When In0.19Ge0.49Te0.32 glass is calculated with r2SCAN+rVV10 (remark: a learned potential made the glass), the vibrational entropy at 300 K is 5.20 k_B per atom and the zero-point energy is 23.4 meV/atom.
When tetragonal MgPt6Sn (space group #123) is calculated with DFT-r2SCAN, the energy above hull is 0.0 meV/atom, the cohesive energy is 5.40 eV/atom, the states at Fermi level is 0.74 per eV per atom, the unenhanced Sommerfeld coefficient is 14.00 mJ/(mol K²), the density is 17.35 g/cm³ and the formation energy with spin-orbit coupling is -0.481 eV/atom.
When B2 DyZn is calculated with ab initio molecular dynamics (r2SCAN, at a learned potential's melting point), the heat of fusion by ab initio dynamics is 37.6 kJ/mol, the change of volume on melting is 5.9 %, the volume of the crystal at the calculated melting point, by ab initio dynamics is 23.38 Å³ per atom, the density of the melt at the calculated melting point, by ab initio dynamics is 7.65 g/cm³, the mean diffusion coefficient of the melt's atoms at the calculated melting point, by ab initio dynamics is 1.6 10⁻⁵ cm²/s and the density of states at the Fermi level of the melt at the calculated melting point, by ab initio dynamics is 0.82 per eV and atom.
When orthorhombic Mo2AsP (space group #25) (superlattice with a 3 + 3 repeat) is calculated with PBEsol+DMFT, the electronic heat capacity coefficient γ is 4.444 mJ/(mol K²).
When monoclinic BaLaN4 (space group #5) is calculated with DFT-r2SCAN, the energy above hull is 31 meV/atom, the cohesive energy is 5.02 eV/atom, the states at Fermi level is 0.53 per eV per atom, the unenhanced Sommerfeld coefficient is 7.50 mJ/(mol K²) and the density is 5.64 g/cm³.
When tetragonal NbAg4 (space group #87) is calculated with PBEsol+DMFT, the electronic heat capacity coefficient γ is 20.265 mJ/(mol K²).
We ran a learned potential, quasi-harmonic to first order, at constant pressure, without any electrons' part, on a structure that the potential relaxed and DFT didn't on rock-salt ZrN (space group #225) and found that its heat capacity at constant pressure at 300 K by a learned potential is 39.4 J/(mol K). Experiment gives it a heat capacity of 39.6 J/(mol K) (rock salt).
When TiSnO4 (space group Cm) is calculated with DFT-r2SCAN, the isochoric heat capacity (50 K) is 11.4 J/(mol K), the isochoric heat capacity (100 K) is 39.0 J/(mol K), the isochoric heat capacity (200 K) is 84.6 J/(mol K), the isochoric heat capacity (298 K) is 110.4 J/(mol K), the isochoric heat capacity (600 K) is 137.4 J/(mol K) and the isochoric heat capacity (1000 K) is 145.2 J/(mol K).
When tetragonal Cs3RhO4 (space group #139) is calculated with PBEsol+DMFT, the electronic heat capacity coefficient γ is 9.160 mJ/(mol K²).
We ran DFT-r2SCAN on tetragonal CaY4Zn5 (space group #123) and found that its energy above hull is 7 meV/atom, its cohesive energy is 2.95 eV/atom, its states at Fermi level is 0.81 per eV per atom, its unenhanced Sommerfeld coefficient is 19.1 mJ/(mol K²) and its density is 5.22 g/cm³.
We ran DFT-r2SCAN on hexagonal La3Ir2PdSn3 (space group #189) and found that its energy above hull is 25 meV/atom, its cohesive energy is 5.34 eV/atom, its states at Fermi level is 0.41 per eV per atom, its unenhanced Sommerfeld coefficient is 8.73 mJ/(mol K²), its density is 10 g/cm³ and its formation energy with spin-orbit coupling is -0.892 eV/atom.
We ran DFT-r2SCAN on GdFe2GeP (space group I4mm) and found that its energy above hull is 119 meV/atom, its cohesive energy is 4.76 eV/atom, its states at Fermi level is 0.36 per eV per atom, its unenhanced Sommerfeld coefficient is 4.25 mJ/(mol K²) and its density is 7.85 g/cm³.
When monoclinic Na2ZrSnS4 (space group #10) is calculated with DFT-r2SCAN, the energy above hull is 50 meV/atom, the cohesive energy is 4.23 eV/atom, the states at Fermi level is 0.06 per eV per atom, the unenhanced Sommerfeld coefficient is 1.20 mJ/(mol K²), the density is 3.62 g/cm³ and the formation energy with spin-orbit coupling is -1.357 eV/atom.
We ran DFT-r2SCAN on skutterudite ThOs4As12 and found that its vibrational entropy (50 K) is 44 J/(mol K), its vibrational entropy (100 K) is 158 J/(mol K), its vibrational entropy (200 K) is 372 J/(mol K), its vibrational entropy (298 K) is 524 J/(mol K), its vibrational entropy (600 K) is 808 J/(mol K) and its vibrational entropy (1000 K) is 1022 J/(mol K).
When rhombohedral Cs2Hg3ZnF12 (space group #166) is calculated with DFT-r2SCAN, the energy above hull is 35 meV/atom, the cohesive energy is 2.77 eV/atom, the states at Fermi level is 0.25 per eV per atom, the unenhanced Sommerfeld coefficient is 10.8 mJ/(mol K²), the density is 5.62 g/cm³ and the formation energy with spin-orbit coupling is -1.954 eV/atom.
When cubic LaMgAuSn (space group #216) is calculated with DFT-r2SCAN, the energy above hull is 140 meV/atom, the cohesive energy is 3.73 eV/atom, the states at Fermi level is 0.16 per eV per atom, the unenhanced Sommerfeld coefficient is 1.52 mJ/(mol K²), the density is 7.94 g/cm³ and the formation energy with spin-orbit coupling is -0.644 eV/atom.
When tetragonal YbFeRhGe2 (space group #119) is calculated with DFT-r2SCAN, the energy above hull is 30 meV/atom, the cohesive energy is 4.59 eV/atom, the states at Fermi level is 0.56 per eV per atom, the unenhanced Sommerfeld coefficient is 6.65 mJ/(mol K²), the density is 9.28 g/cm³ and the formation energy with spin-orbit coupling is -0.619 eV/atom.
When Al0.59Sr0.29Hf0.12O1.415 glass is calculated with r2SCAN+rVV10 (remark: a learned potential made the glass), the vibrational entropy at 300 K is 2.20 k_B per atom and the zero-point energy is 76.8 meV/atom.
We ran DFT-r2SCAN on tetragonal Mg5In2Sn (space group #139) and found that its energy above hull is 55 meV/atom, its cohesive energy is 2.20 eV/atom, its states at Fermi level is 0.38 per eV per atom, its unenhanced Sommerfeld coefficient is 7.28 mJ/(mol K²), its density is 4.34 g/cm³ and its formation energy with spin-orbit coupling is -0.126 eV/atom.
When tetragonal BaMg2Sb2 (space group #139) is calculated with DFT-r2SCAN, the lowest optical phonon at the zone centre (negative if imaginary) is 50.15 cm⁻¹, the mean linear thermal expansion coefficient at 300 K is 17.29 10⁻⁶/K, the thermal expansion coefficient across the c axis at 300 K is 17.66 10⁻⁶/K, the thermal expansion coefficient along the c axis at 300 K is 16.56 10⁻⁶/K, the mean Grüneisen parameter at 300 K is 1.487 and the heat capacity at constant pressure at 300 K is 121.65 J/(mol K).
When Sr2Ir4SnAs3 (space group P-4m2) is calculated with DFT-r2SCAN, the energy above hull is 98 meV/atom, the cohesive energy is 4.98 eV/atom, the states at Fermi level is 0.35 per eV per atom, the unenhanced Sommerfeld coefficient is 8.3 mJ/(mol K²), the density is 11.01 g/cm³ and the formation energy with spin-orbit coupling is -0.573 eV/atom.
We ran r2SCAN+U on tetragonal Rb2NaVOF5 (space group #107) and found that its isochoric heat capacity (50 K) is 58 J/(mol K), its isochoric heat capacity (100 K) is 125 J/(mol K), its isochoric heat capacity (200 K) is 190 J/(mol K), its isochoric heat capacity (298 K) is 216 J/(mol K), its isochoric heat capacity (600 K) is 239 J/(mol K) and its isochoric heat capacity (1000 K) is 245 J/(mol K).
We ran DFT-r2SCAN on tetragonal Cu2ZnAlS4 (space group #121) and found that its energy above hull is 17 meV/atom, its cohesive energy is 3.87 eV/atom, its states at Fermi level is 0.52 per eV per atom, its unenhanced Sommerfeld coefficient is 9.84 mJ/(mol K²) and its density is 3.91 g/cm³.
When tetragonal LaTa2Ru3 (space group #123) is calculated with DFT-r2SCAN, the energy above hull is 13 meV/atom, the cohesive energy is 6.83 eV/atom, the states at Fermi level is 0.62 per eV per atom, the unenhanced Sommerfeld coefficient is 8.70 mJ/(mol K²), the density is 12.41 g/cm³ and the formation energy with spin-orbit coupling is -0.385 eV/atom.